Simulation summary

| formula | symmetry | system | functional | remark | result |
|---|---|---|---|---|---|
| NH₄CsF₂ | Pnma | holes | HSE06 + SOC | The holes are so heavy that they may hop rather than move in bands, which the calculation assumes | maximum PF/τ at room temperature 6.3 ×10¹⁰ W/(m K² s) |
| TbVO4 | I41/amd | holes | r2SCAN + SOC | - | maximum PF/τ at room temperature 17 ×10¹⁰ W/(m K² s); maximum PF/τ at 600 K 42 ×10¹⁰ W/(m K² s); maximum PF/τ at 900 K 55 ×10¹⁰ W/(m K² s) |
| InSnF₃ | Cm | holes | r2SCAN + SOC | - | maximum PF/τ at room temperature 4.8 ×10¹⁰ W/(m K² s); maximum PF/τ at 600 K 13 ×10¹⁰ W/(m K² s); maximum PF/τ at 900 K 24 ×10¹⁰ W/(m K² s) |
| calcium titanium sulfide (CaTiS₃) | Pnma | electron transport | HSE06 + SOC | - | maximum PF/τ at room temperature 24 ×10¹⁰ W/(m K² s); maximum PF/τ at 600 K 52 ×10¹⁰ W/(m K² s); maximum PF/τ at 900 K 77 ×10¹⁰ W/(m K² s) |
| tri-alpha-PbO2-type zinc tantalate | - | holes | HSE06 + SOC | - | maximum PF/τ at room temperature 16 ×10¹⁰ W/(m K² s); maximum PF/τ at 600 K 22 ×10¹⁰ W/(m K² s); maximum PF/τ at 900 K 24 ×10¹⁰ W/(m K² s) |
| Ca₄Al₆O₁₂Te | I4̄3m | electron transport | r2SCAN + SOC | - | maximum PF/τ at room temperature 2.6 ×10¹⁰ W/(m K² s); maximum PF/τ at 600 K 7.2 ×10¹⁰ W/(m K² s); maximum PF/τ at 900 K 13 ×10¹⁰ W/(m K² s) |
| ordered In₀.₅Al₀.₅Te | I4/mcm | electron transport | HSE06 + SOC | - | (S²σ/τ)_max at room temperature subject to abs(S) ≥ 100 μV/K 2.8 ×10¹⁰ W/(m K² s); (S²σ/τ)_max at T = 600 K subject to abs(S) ≥ 100 μV/K 12 ×10¹⁰ W/(m K² s) |
| ordered In₀.₇₅Ga₀.₂₅P | P4̄3m | holes | HSE06 + SOC | - | maximum PF/τ at room temperature 14 ×10¹⁰ W/(m K² s); maximum PF/τ at 600 K 42 ×10¹⁰ W/(m K² s); maximum PF/τ at 900 K 76 ×10¹⁰ W/(m K² s) |
| PdSb₂S₄ | P2₁/c | holes | HSE06 + SOC | - | maximum PF/τ at room temperature 4.1 ×10¹⁰ W/(m K² s); maximum PF/τ at 600 K 11 ×10¹⁰ W/(m K² s); maximum PF/τ at 900 K 19 ×10¹⁰ W/(m K² s) |
| strontium hydride (SrH₂) | P6₃/mmc | electron transport | HSE06 + SOC | - | maximum PF/τ at room temperature 11 ×10¹⁰ W/(m K² s); maximum PF/τ at 600 K 30 ×10¹⁰ W/(m K² s); maximum PF/τ at 900 K 54 ×10¹⁰ W/(m K² s) |
| orthorhombic perovskite calcium hafnium sulfide | - | holes | r2SCAN + SOC | - | (S²σ/τ)_max at room temperature subject to abs(S) ≥ 100 μV/K 4.2 ×10¹⁰ W/(m K² s) |
| ZnTiTeO₆ | P3̄1c | holes | r2SCAN + SOC | The holes are so heavy that they may hop rather than move in bands, which the calculation assumes | maximum PF/τ at room temperature 25 ×10¹⁰ W/(m K² s); maximum PF/τ at 600 K 30 ×10¹⁰ W/(m K² s); maximum PF/τ at 900 K 32 ×10¹⁰ W/(m K² s) |